At the DFT-PBEsol level, Ga4Al3P2As5 (Imm2) shows a cell volume V of 617.2 Å³, a number of atoms in the cell of 28 and a volume per atom of 22.04 Å³.
According to SevenNet-l3i5 (machine-learned potential), Pt2Ca5 (C2/c) has a cell volume V (28 atoms) of 823.5 Å³ and a volume per atom of 29.41 Å³.
At the DFT-PBE level, Sn3Si2C3 (P3m1) shows a cell volume V of 140.4 Å³, a number of atoms in the cell of 8 and a volume per atom of 17.56 Å³.
According to vdW-DF3-opt1, InAgCu3 (Cm) has a cell volume V (Z = 2) of 143.5 Å³ and a volume per atom of 14.35 Å³.
According to HSEsol, In16SbTe7S16 (Cmm2) has a cell volume V (80 atoms) of 2504 Å³.
According to DFT-r2SCAN, Al3SiS6 (P-6) has a cell volume V (Z = 2) of 486.8 Å³.
According to PBE+U, HoNiO3 (Pnma) has a cell volume V of 217.2 Å³, a number of atoms in the cell of 20 and a volume per atom of 10.86 Å³.
According to DFT-r2SCAN, NbTaTiC3 (P4mm) has a cell volume V of 130.4 Å³ and a number of formula units Z of 2.
At the DFT-r2SCAN level, RbKTl2BrCl3 (Pm) shows a cell volume V (8 atoms) of 277.3 Å³.
At the DFT-r2SCAN level, CuFeMgAs2 (P3m1) shows a cell volume V of 88.60 Å³ and a number of atoms in the cell of 5.
According to DFT-r2SCAN, MnNiSe2 (P-3m1) has a cell volume V of 71.28 Å³ and a number of atoms in the cell of 4.
At the DFT-PBEsol level, AlNiZr (P-62m) shows a cell volume V (9 atoms) of 140.1 Å³ and a volume per atom of 15.57 Å³.
At the DFT-PBEsol level, Zn2Ba2OSe2F2 (I4/mmm) shows a cell volume V (18 atoms) of 336.2 Å³.
According to DFT-r2SCAN, Tc3P (I-4) has a cell volume V of 431.0 Å³ and a number of formula units Z of 8.
According to MACE-MPA-0 (machine-learned potential), ZrTi2Si2 (I4/mmm) has a cell volume V (Z = 2) of 165.6 Å³.
According to r2SCAN+rVV10, Sn5Te4 (I4/m) has a cell volume V (18 atoms) of 569.2 Å³.